DFT results

DFT-r2SCAN gives monoclinic TlZn(SO4)Cl (P21/c) an average self-force constant of Tl of 24 N/m, an average self-force constant of Zn of 169 N/m, an average self-force constant of S of 1205 N/m, an average self-force constant of Cl of 70 N/m and an average self-force constant of O of 360 N/m.
DFT-r2SCAN gives aragonite-type neodymium orthoborate (at T = 300 K) a frequency ω at which the normalized cumulative κL of 100 nm grains reaches 50% of 79 cm^-1 and a frequency ω at which the normalized cumulative κL of 100 nm grains reaches 90% of 257 cm^-1.
DFT-r2SCAN gives Ta2Al3 (C2/m) an ε′(633 nm) of 4.4 and an imaginary part of the dielectric constant at a wavelength of 633 nm of 22.
DFT-r2SCAN gives rhombohedral Ca2Zn17 (R-3m) an average volume of calcium atoms by Bader partitioning of 13.9 Å^3 and an average volume of zinc atoms by Bader partitioning of 16.0 Å^3.